{"compound": "triclinic C16H24CdN8O8", "space_group": "P-1", "method": "r²SCAN+rVV10", "zz component of the Cd electric-field-gradient tensor in its principal axis system [×10²¹ V/m²]": -7.26, "asymmetry parameter of the electric field gradient at Cd": 0.95}
{"compound": "YNiAl3", "space_group": "Pnma", "method": "r²SCAN", "zz component of the Y electric-field-gradient tensor in its principal axis system [×10²¹ V/m²]": 4.68, "asymmetry parameter of the electric field gradient at Y": 0.85, "zz component of the Ni electric-field-gradient tensor in its principal axis system [×10²¹ V/m²]": 2.36, "asymmetry parameter of the electric field gradient at Ni": 0.04, "absolute value of eQV_zz/h at the nickel nucleus [MHz]": 9.25, "highest NQR transition frequency for Ni [MHz]": 4.63}
{"compound": "Ti3Rh4Si", "space_group": "Pmma", "method": "r²SCAN", "zz component of the Si electric-field-gradient tensor in its principal axis system [×10²¹ V/m²]": -0.61, "asymmetry parameter of the electric field gradient at Si": 0.67}
{"compound": "cubic tricobalt tetraoxide", "space_group": "Fd-3m", "method": "r²SCAN+U", "zz component of the O electric-field-gradient tensor in its principal axis system [×10²¹ V/m²]": -0.40, "asymmetry parameter of the electric field gradient at O": 0.17, "absolute value of eQV_zz/h at the oxygen nucleus [MHz]": 0.250, "highest NQR transition frequency for O [MHz]": 0.074}
{"compound": "trigonal Pd2IrMg6", "space_group": "P-3m1", "method": "r²SCAN", "zz component of the Pd electric-field-gradient tensor in its principal axis system [×10²¹ V/m²]": -1.78, "asymmetry parameter of the electric field gradient at Pd": 0.00, "absolute value of eQV_zz/h at the palladium nucleus [MHz]": 28.4, "highest NQR transition frequency for Pd [MHz]": 8.52}
{"compound": "AgAl5Te8", "space_group": "C2", "method": "r²SCAN+rVV10", "zz component of the Ag electric-field-gradient tensor in its principal axis system [×10²¹ V/m²]": 0.98, "asymmetry parameter of the electric field gradient at Ag": 0.78}
{"compound": "Na2PbV2O7", "space_group": "R32", "method": "r²SCAN", "zz component of the Na electric-field-gradient tensor in its principal axis system [×10²¹ V/m²]": 2.49, "asymmetry parameter of the electric field gradient at Na": 0.00, "absolute value of eQV_zz/h at the sodium nucleus [MHz]": 6.25, "highest NQR transition frequency for Na [MHz]": 3.13, "zz component of the Pb electric-field-gradient tensor in its principal axis system [×10²¹ V/m²]": -3.06, "asymmetry parameter of the electric field gradient at Pb": 0.00}
{"compound": "monoclinic BiLa4Sb2Se", "space_group": "P2/m", "method": "r²SCAN+rVV10", "zz component of the Bi electric-field-gradient tensor in its principal axis system [×10²¹ V/m²]": 3.24, "asymmetry parameter of the electric field gradient at Bi": 0.45, "absolute value of eQV_zz/h at the bismuth nucleus [MHz]": 33.1, "highest NQR transition frequency for Bi [MHz]": 5.42, "zz component of the Se electric-field-gradient tensor in its principal axis system [×10²¹ V/m²]": 1.59, "asymmetry parameter of the electric field gradient at Se": 0.34}
{"compound": "rhombohedral PaK2Te3O12", "space_group": "R-3m", "method": "r²SCAN", "zz component of the K electric-field-gradient tensor in its principal axis system [×10²¹ V/m²]": 0.23, "asymmetry parameter of the electric field gradient at K": 0.00, "absolute value of eQV_zz/h at the potassium nucleus [MHz]": 0.330, "highest NQR transition frequency for K [MHz]": 0.165, "zz component of the Te electric-field-gradient tensor in its principal axis system [×10²¹ V/m²]": -11.1, "asymmetry parameter of the electric field gradient at Te": 0.45}
{"compound": "tetragonal Co2YGeP", "space_group": "I4mm", "method": "r²SCAN", "zz component of the Y electric-field-gradient tensor in its principal axis system [×10²¹ V/m²]": -2.80, "asymmetry parameter of the electric field gradient at Y": 0.00, "zz component of the Co electric-field-gradient tensor in its principal axis system [×10²¹ V/m²]": -1.96, "asymmetry parameter of the electric field gradient at Co": 0.22, "absolute value of eQV_zz/h at the cobalt nucleus [MHz]": 19.9, "highest NQR transition frequency for Co [MHz]": 4.24}
{"compound": "orthorhombic PdFr2O2", "space_group": "Immm", "method": "r²SCAN", "zz component of the Fr electric-field-gradient tensor in its principal axis system [×10²¹ V/m²]": -18.1, "asymmetry parameter of the electric field gradient at Fr": 0.06, "zz component of the O electric-field-gradient tensor in its principal axis system [×10²¹ V/m²]": -9.48, "asymmetry parameter of the electric field gradient at O": 0.79, "absolute value of eQV_zz/h at the oxygen nucleus [MHz]": 5.87, "highest NQR transition frequency for O [MHz]": 1.61}
{"compound": "trigonal Zr2ScAg2S6", "space_group": "P-31m", "method": "r²SCAN", "zz component of the Zr electric-field-gradient tensor in its principal axis system [×10²¹ V/m²]": -1.08, "asymmetry parameter of the electric field gradient at Zr": 0.00, "absolute value of eQV_zz/h at the zirconium nucleus [MHz]": 4.59, "highest NQR transition frequency for Zr [MHz]": 1.38, "zz component of the S electric-field-gradient tensor in its principal axis system [×10²¹ V/m²]": -2.81, "asymmetry parameter of the electric field gradient at S": 0.22}
{"compound": "trigonal MgBiNaCl6", "space_group": "P-31c", "method": "r²SCAN+rVV10", "zz component of the Na electric-field-gradient tensor in its principal axis system [×10²¹ V/m²]": 0.012, "asymmetry parameter of the electric field gradient at Na": 0.00, "absolute value of eQV_zz/h at the sodium nucleus [MHz]": 0.031, "highest NQR transition frequency for Na [MHz]": 0.015, "zz component of the Bi electric-field-gradient tensor in its principal axis system [×10²¹ V/m²]": 4.56, "asymmetry parameter of the electric field gradient at Bi": 0.00}
{"compound": "GeS", "space_group": "Cmcm", "method": "r²SCAN+rVV10", "zz component of the Ge electric-field-gradient tensor in its principal axis system [×10²¹ V/m²]": -12.5, "asymmetry parameter of the electric field gradient at Ge": 0.02, "absolute value of eQV_zz/h at the germanium nucleus [MHz]": 59.1, "highest NQR transition frequency for Ge [MHz]": 9.85, "zz component of the S electric-field-gradient tensor in its principal axis system [×10²¹ V/m²]": -0.098, "asymmetry parameter of the electric field gradient at S": 0.66}
{"compound": "hexagonal Co6LaSi4", "space_group": "P-6m2", "method": "r²SCAN", "zz component of the La electric-field-gradient tensor in its principal axis system [×10²¹ V/m²]": -4.14, "asymmetry parameter of the electric field gradient at La": 0.00, "absolute value of eQV_zz/h at the lanthanum nucleus [MHz]": 20.6, "highest NQR transition frequency for La [MHz]": 4.42}
{"compound": "cubic GeV4Te4S4", "space_group": "F-43m", "method": "r²SCAN", "zz component of the Ge electric-field-gradient tensor in its principal axis system [×10²¹ V/m²]": 0.148, "asymmetry parameter of the electric field gradient at Ge": 0.00, "absolute value of eQV_zz/h at the germanium nucleus [MHz]": 0.700, "highest NQR transition frequency for Ge [MHz]": 0.117, "zz component of the V electric-field-gradient tensor in its principal axis system [×10²¹ V/m²]": -2.28, "asymmetry parameter of the electric field gradient at V": 0.29}